With r2SCAN+rVV10, we obtain for Nb$_3$N$_2$ in P6$_3$22, #182 a volume of the unit cell of 123.5 Å³, a number of atoms in the cell of 10 and a volume per atom of 12.35 Å³.
Calculations on Cs$_2$KTbCl$_6$ in Fm$\bar{3}$m, #225 with r2SCAN+rVV10 yield a volume of the conventional unit cell of 1366 Å³, a number of atoms in the cell of 40 and a volume per atom of 34.14 Å³.
With GGA-PBE, we obtain for ScZn3C2 in P6/mmm a cell volume (Z = 1) of 75.10 Å³.
Calculations on Rb in Im$\bar{3}$m, #229 with PET-OMAD-S (machine-learned potential) yield a unit cell volume (2 atoms) of 168.9 Å³.